DFT results

r2SCAN+rVV10 run on BaMgMnTe3 [Cmcm] finished: energy above hull = 23 meV/atom, cohesive energy = 3.73 eV/atom, density = 5.37 g/cm³, formation energy with spin-orbit coupling = -1.215 eV/atom
r2SCAN+rVV10 run on NaErMgCl6 [P-31c] (remark: 4f levels left out) finished: energy above hull = 0.0 meV/atom, density = 3.19 g/cm³
DFT-r2SCAN run on FrGa(SO4)2 [P-3] finished: energy above hull = 0.0 meV/atom, density = 4.37 g/cm³, formation energy with spin-orbit coupling = -1.766 eV/atom
DFT-r2SCAN run on CuPO4 [I-4] finished: energy above hull = 137 meV/atom, cohesive energy = 4.63 eV/atom, density = 3.70 g/cm³
DFT-r2SCAN run on potassium hydrogen disilicate [C2/m] finished: energy above hull = 0.0 meV/atom, cohesive energy = 5.55 eV/atom, density = 2.37 g/cm³ [experiment: KSi2O4(OH) (phase not stated): density 2.417 g/cm³ (orthorhombic)]
r2SCAN+U+rVV10 run on CsNiRuCl6 [P312] finished: energy above hull = 58 meV/atom, density = 3.26 g/cm³
r2SCAN+rVV10 run on Li4I2BrCl [Pmn21] finished: energy above hull = 19 meV/atom, cohesive energy = 3.15 eV/atom, density = 3.07 g/cm³, formation energy with spin-orbit coupling = -1.620 eV/atom
r2SCAN+rVV10 run on In3Te3I [Pnma] finished: energy above hull = 0.0 meV/atom, cohesive energy = 2.91 eV/atom, density = 5.56 g/cm³, formation energy with spin-orbit coupling = -0.486 eV/atom